First-principles data

Co1 Ho3 O6 (Cmc2₁) by r2SCAN+rVV10 => unit cell volume 514.4 Å³, number of formula units Z 4
AlBP2 (P-6m2) by vdW-DF-cx => unit cell volume (4 atoms) 92.63 Å³, volume per atom 23.16 Å³
Ag3 Nb1 S4 (P4̄3m) by r2SCAN+rVV10 => unit cell volume 214.6 Å³, number of formula units Z 1
tetragonal TlSe (I4/mcm) by LDA => unit cell volume (Z = 8) 417.4 Å³
BaMgMn4As4 (I4mm) by r2SCAN => unit cell volume 441.6 Å³, number of formula units Z 2, volume per atom 22.08 Å³
Ag1 Al2 Ca1 (R3̄m) by r2SCAN => unit cell volume (hexagonal axes) 724.7 Å³, number of formula units Z 9, volume per atom 20.13 Å³
Cd3HgSe4 (Pm) by PET-OMat-S+D3(BJ) (machine-learned potential) => unit cell volume (8 atoms) 231.5 Å³
In4 Pd1 Zn1 (P4/mmm) by r2SCAN => unit cell volume 134.1 Å³, number of formula units Z 1